Within r2SCAN, InKAs (C2/m) is found to have a softest optical mode frequency at q = 0 (negative if unstable) of 75.05 cm⁻¹.
NiCo3Fe3Mn (Pmm2) (lattice fixed to that of MnFe3Pt3Ni) was studied in PBEsol, where its mean nearest-neighbour (NN) spacing equals 2.584 Å and its average nearest-neighbor distance at the 12-coordinate Co site equals 2.631 Å.
Within r2SCAN, a chemically disordered alloy of PdTe1−xBix (x = 0.75) (P6_3/mmc) is found to have a mean separation between nearest-neighbor palladium and tellurium atoms of 2.80 Å and a mean separation between nearest-neighbor palladium and bismuth atoms of 2.86 Å.
Within r2SCAN and r2SCAN+rVV10, Mg5Te4S (P3m1) is found to have a high-frequency dielectric constant of 4.80, an ionic part of the relative permittivity of 2.64, a refractive index n of 2.19, a double refraction of 0.023, a sub-bandgap reflectance of 0.139 and an electronic contribution to the polarizability of 41.4 Å³ per formula unit.
Within r2SCAN, In4ZnAu3Ba2 (P-4m2) is found to have an ε″ (interband, 3 eV) of 8.0 and an ε″ (interband, 5 eV) of 5.8.
Within r2SCAN+rVV10, ZrScTe3 (C2/m) is found to have a DOS at the Fermi level of 0.49 per eV per atom.
InAl2P2As (P3m1) was studied in GFN1-xTB (tight binding), where its softest optical mode frequency at q = 0 (negative if unstable) equals 34.06 cm⁻¹.
Within r2SCAN+U, Ni2ZrO5 (Pbam) is found to have a largest site-resolved magnetic moment of 1.60 Bohr magnetons, a magnetisation μ_0M of 0.00 T and an E(lowest non-FM order) − E(FM) of -1 meV per magnetic atom.
Within r2SCAN, MgPd15In4 (P4/mmm) is found to have an unscreened plasma energy of the conduction electrons of 4.64 eV, an unscreened plasma energy (minimum over polarisation directions) of 4.07 eV, a plasmonic quality factor −ε_1/ε_2 at 633 nm of 0.29, an absorptance averaged over the solar spectrum in the opaque limit of 35 %, a daylight transmission at 10 nm thickness of 20 % and a spectral width of the hyperbolic regime of 0.00 eV.
Within r2SCAN, TcAlLi4O6 (C2) is found to have an average Bader volume of Li of 2.9 Å³, an average Bader volume of Al of 3.1 Å³, an average Bader volume of Tc of 9.5 Å³ and an average Bader volume of O of 13.2 Å³.
ordered Ba0.2Sr0.8FeO3 (P4/mmm) was studied in HSE06, where its calculated E_g equals 0.00 eV.
Li4V2OF7 (Cm) was studied in r2SCAN+U, where its energy above the convex hull equals 60 meV per atom and its ρ_calc equals 3.15 g/cm3.
Nb2TiTe4 (C2/m) was studied in r2SCAN, where its size of the spin moment per titanium atom with spin-orbit interaction included equals 1.13 Bohr magnetons and its net μ_spin (SOC) equals 1.41 μB per formula unit.
Within r2SCAN, Zn2Hf4CN (P-3m1) is found to have a CIELAB lightness L* of 74, an a* value of 5, a CIE 1976 b* coordinate of 4 and a CIELAB chroma C* of 6.
Pd3NiO4 (P2/m) was studied in r2SCAN+U+rVV10 (remark: the magnetic order is undecided), where its magnetic moment equals 0.22 μB per atom.
Al4Mo2Tb (I4/mmm) was studied in r2SCAN, where its atomic volume equals 17.2 A^3/atom.
Within r2SCAN+U, Co3NiLa4O12 (P-1) is found to have a magnetic moment of 0.35 μB per atom.
Within r2SCAN, NbMn2 (P63/mmc) is found to have a zz component of the Nb electric-field-gradient tensor in its principal axis system of -3.31 ×10²¹ V/m², an EFG asymmetry (Nb) of 0.72, a Nb quadrupolar coupling magnitude of 25.6 MHz and a highest zero-field quadrupole resonance frequency of the Nb nuclei of 4.09 MHz.
Co6LaAs4 (P-6m2) was studied in r2SCAN, where its elastic tensor component C11 equals 234 GPa, its elastic tensor component C12 equals 65.3 GPa, its elastic tensor component C13 equals 46.3 GPa, its elastic tensor component C33 equals 171 GPa and its elastic tensor component C44 equals 69.1 GPa.
Within HSE06, Ba2Mn3O8 (C2/m) is found to have a magnitude of the largest Mn magnetic moment within atomic spheres of 2.65 Bohr magnetons.
Within r2SCAN+U, AgCu4F7 (Imm2) is found to have a largest sphere-integrated spin magnetic moment of 0.75 Bohr magnetons and an energy of the most stable non-altermagnetic spin configuration with respect to the most stable altermagnetic one of -29 meV per magnetic atom.
Within r2SCAN+U shifted to the HSE06 gap, Ra2CuMnP4O14 (P1) is found to have a long-wavelength limit of the optical refractive index n_∞ of 1.67, a high-frequency dielectric constant of 2.80, a RI at 589 nm of 1.70, a Δn (long-wavelength limit) of 0.064, a birefringence (λ = 589 nm) of 0.082 and an energy at which direct absorption first reaches 1 per micrometre of 2.62 eV.
CeMnBr6 (P-31m) was studied in r2SCAN+U+rVV10 shifted to the HSE06 gap, where its calculated blueshift of the absorption onset from the bandgap equals 0.13 eV, its energy at which direct absorption first reaches 10 per micrometre equals 2.20 eV, its α at 589 nm (direct transitions only) equals 0.77 per μm and its ideal solar cell efficiency η (thickness L = 0.5 μm, direct absorption) equals 20.0 %.
Within r2SCAN, Cu3Pt2Ca (P6/mmm) is found to have a Ca 3d projected DOS at the Fermi level (states/eV per Ca atom) of 0.20, a Pt 5d projected DOS at the Fermi level (states/eV per Pt atom) of 0.27 and a Cu 3d projected DOS at the Fermi level (states/eV per Cu atom) of 0.12.
Ba4CaZn (P4/mmm) was studied in r2SCAN+rVV10, where its calculated E_g equals 0.00 eV.
Within r2SCAN+rVV10, P-3m1 La2O3(0001) on P63/mmc SrIn2P2(0001) is found to have an ideal work of separation (W_sep) of 0.50 J/m², a shortest distance across the interface of 2.17 Å and an interface dipole potential of -2.35 eV.
Within SevenNet-0 (machine-learned potential), VTa2HfC3 (R3m) is found to have a softest optical mode frequency at q = 0 (negative if unstable) of 73.34 cm⁻¹.
Within PBEsol, Al6InSb3As4 (C2/m) (at a pressure of 8 GPa) is found to have a density of states within about 0.4 eV of the Fermi energy of 0.331 states/eV per atom.
Within r2SCAN, YSrB12 (P4/mmm) is found to have a reflectance at 450 nm of 28 %, a reflectance at 550 nm of 20 %, a reflectance at 633 nm of 13 % and a reflectance at 650 nm of 12 %.
Mn3SnP4O16 (Pm) was studied in r2SCAN+U, where its shear elastic modulus equals 40.6 GPa, its Young's modulus (Y) equals 93.9 GPa, its Poisson's coefficient ν equals 0.16, its ρ_calc equals 3.84 g/cm3, its bulk modulus under hydrostatic loading equals 45.1 GPa and its elastic anisotropy index Aᵁ equals 0.84.
In4Y2La5 (P2/m) was studied in r2SCAN, where its formation energy equals -0.44 eV atom⁻¹.
Within PBEsol+DMFT, SnCuO2 (C2/m) (-4.5% equibiaxial strain in (010), other strain components zero) is found to have a largest long-lived d-shell local moment in the paramagnetic state of 0.828 Bohr magnetons and a largest instantaneous d-electron local moment of 0.933 Bohr magnetons.